Q: What does r²SCAN+rVV10 with HSE06 band edges give for the P4/nmm CaHCl(001)/Pm3̄m SrTiO₃(100) heterointerface?
A: The valence offset (film less substrate) is -0.663 eV and the conduction offset (film less substrate) is 0.923 eV.

Q: What does r²SCAN+rVV10 with HSE06 band edges give for the Fm3̄m Li₂S(110)/Fm3̄m ThO₂(110) heterointerface, fit 3?
A: The valence offset (film less substrate) is 1.90 eV and the conduction offset (film less substrate) is 0.189 eV.

Q: What does r²SCAN+rVV10 with HSE06 band edges give for the Pnma CsPbBr₃(010)/F4̄3m InP(110) heterointerface, fit 2?
A: The valence offset (film less substrate) is -0.244 eV and the conduction offset (film less substrate) is 0.0411 eV.

Q: What does r²SCAN+rVV10 with HSE06 band edges give for the P2₁/c BaO₂H₂(101̄)/P3̄m1 CaMg₂Sb₂(0001) heterointerface?
A: The valence offset (film less substrate) is -4.51 eV and the conduction offset (film less substrate) is 0.795 eV.

Q: What does r²SCAN+rVV10 with HSE06 band edges give for the Pnma YCuS₂(100)/P6₃mc CdS(112̄0) heterointerface?
A: The valence offset (film less substrate) is 0.449 eV and the conduction offset (film less substrate) is 0.909 eV.

Task: estimate the r²SCAN+rVV10 with HSE06 band edges result for the Fm3̄m SrF₂(110)/Pbam Ca₂SnO₄(010) heterointerface.
Answer: valence offset (film less substrate) -2.64 eV and conduction offset (film less substrate) 1.96 eV

Task: estimate the r²SCAN+rVV10 with HSE06 band edges result for the P6₃/mmc Na₃As(0001)/P3̄m1 CaCd₂As₂(0001) heterointerface.
Answer: valence offset (film less substrate) -0.75 eV and conduction offset (film less substrate) -0.94 eV

Task: estimate the r²SCAN+rVV10 with HSE06 band edges result for the Fm3̄m Ar(111)/P6₃mc ZnO(0001)A heterointerface, fit 2.
Answer: valence offset (film less substrate) -5.02 eV and conduction offset (film less substrate) 2.87 eV

Q: What does r²SCAN+rVV10 with HSE06 band edges give for the F4̄3m InP(110)/P3m1 CuScS₂(112̄0) heterointerface?
A: The valence offset (film less substrate) is -0.30 eV and the conduction offset (film less substrate) is -0.77 eV.

Task: estimate the r²SCAN+rVV10 with HSE06 band edges result for the P6̄2m CaP(101̄0)/F4̄3m CdTe(110) heterointerface.
Answer: valence offset (film less substrate) 0.86 eV and conduction offset (film less substrate) 0.59 eV

Q: What does r²SCAN+rVV10 with HSE06 band edges give for P-3m1 ZrS2(0001) on P-3m1 MgO2H2(0001)?
A: The valence offset (film less substrate) is -0.272 eV and the conduction offset (film less substrate) is -5.14 eV.

Q: What does r²SCAN+rVV10 with HSE06 band edges give for the I4̄2d SiO₂(001)/P4̄3m Cu₃NbSe₄(100) heterointerface?
A: The valence offset (film less substrate) is -3.75 eV and the conduction offset (film less substrate) is 1.92 eV.